First-principles data

## EuCo$_2$As$_2$O$_8$ (R$\bar{3}$, #148)
r2SCAN+U results
zz component of the Eu electric-field-gradient tensor in its principal axis system: 5.17 ×10²¹ V/m²
asymmetry parameter η of the Eu EFG tensor: 0.00
absolute value of eQV_zz/h at the europium nucleus: 113 MHz
highest pure quadrupole resonance frequency of europium: 33.9 MHz
zz component of the Co electric-field-gradient tensor in its principal axis system: 10.4 ×10²¹ V/m²
asymmetry parameter η of the Co EFG tensor: 0.00

## LaPO$_4$(010) surface (P2$_1$/c, #14), O termination above O and LaPO, from the bulk band edges
r²SCAN results
surface ionization energy: 7.33 eV

## Pt$_2$PdMg$_8$ (Immm, #71)
r²SCAN results
L*: 83
CIELAB a*: 13
colour coordinate b*: 5
C*$_{ab}$: 14

## matlockite-type BaHBr, at T = 600 K
r2SCAN+rVV10 results
a-axis phonon thermal conductivity κ$_{ph}$: 1.7 W/(m·K)
lattice thermal conductivity along the b axis: 1.7 W/(m·K)
lattice thermal conductivity κ$_l$ in the c direction: 1.1 W/(m·K)

## CsLiThF6 (P312)
r2SCAN shifted to the HSE06 gap results
static refractive index n(0): 1.42
high-frequency dielectric constant: 2.03
real part of the complex refractive index at 589 nm: 1.43
static electronic birefringence: 0.013
birefringence value (Δn) at λ = 589 nm: 0.013
Abbe coefficient: 84

## PtIn6Ga2O8 (Fm-3m)
r²SCAN results
V/N: 14.8 Å3/atom

## Hg$_2$Cd$_3$SeTe$_4$ (R3m, #160), (10$\bar{1}$0) in-plane biaxial strain of -1.6%
r²SCAN results
remark: without LO-TO splitting
highest Γ-point phonon frequency: 168 1/cm

## CdInBr$_3$ (Pnma, #62), substitutional selenium on the bromine site (SeBr) (2-fold site), substitution level 1/24
HSE06 results
lattice parameter a: 9.949 Å
cell length b: 4.141 Å
unit-cell parameter c: 15.68 Å
average distance from the impurity site to the 2 nearest atoms: 2.660 Å
ΔV/V (per-atom volumes): -0.002 %

## TaFeO$_4$ (P2/c, #13), at T = 600 K
r2SCAN+U results
a-axis phonon thermal conductivity κ$_{ph}$: 4.9 W/(m·K)
lattice thermal conductivity along the b axis: 3.3 W/(m·K)
lattice thermal conductivity κ$_l$ in the c direction: 5.5 W/(m·K)

## PbTiSiO5 (C2/c)
r2SCAN shifted to the HSE06 gap results
photon energy hν at the 1 per micron onset of direct absorption: 3.46 eV
computed absorption onset energy minus bandgap: 0.26 eV
photon energy hν at the 10 per micron onset of direct absorption: 3.68 eV
α$_{direct}$ at λ = 589 nm: 0.00 per μm
limiting efficiency of a 0.5-micrometre-thick solar cell based on the direct absorption spectrum: 1.6 %

## AlFeNaH$_6$ (P312, #149)
r2SCAN shifted to the HSE06 gap results
photon energy hν at the 1 per micron onset of direct absorption: 3.72 eV
computed absorption onset energy minus bandgap: 0.21 eV
photon energy hν at the 10 per micron onset of direct absorption: 4.33 eV
α$_{direct}$ at λ = 589 nm: 0.00 per μm
limiting efficiency of a 0.5-micrometre-thick solar cell based on the direct absorption spectrum: 0.7 %

## Sc2PtAl (P4/mmm)
r²SCAN results
ε$_2$ at 3 eV excluding the intraband (Drude) term: 11
ε$_2$ at 5 eV excluding the intraband (Drude) term: 13

## Fe$_7$O$_8$ (P$\bar{1}$, #2)
r2SCAN+U results
elastic constant C$_{44}$: 63.1 GPa
elastic constant C$_{55}$: 73.2 GPa
elastic constant C$_{66}$: 71.5 GPa
elastic constant C$_{14}$: 6.1 GPa
elastic constant C$_{15}$: 9.4 GPa
elastic constant C$_{16}$: -5.6 GPa

## ThNF (R$\bar{3}$m, #166), fluorine self-interstitial ($\mathrm{F_{i}}$)
HSE06 results
(0/−) acceptor level above the valence band: 0.04 eV
(0/−) acceptor level below the conduction band: 3.24 eV

## PaMn$_2$YO$_8$ (C2, #5)
r2SCAN+U results
absolute local spin moment on Mn including SOC: 2.60 Bohr magnetons
net spin magnetic moment including spin–orbit interaction: 6.00 μB per formula unit

## YBa$_2$HO$_3$ (P4/nmm, #129)
r²SCAN results
nearest-neighbour Y–O distance: 2.17 Å
nearest-neighbour Ba–O distance: 2.50 Å
nearest-neighbour Y–H distance: 2.58 Å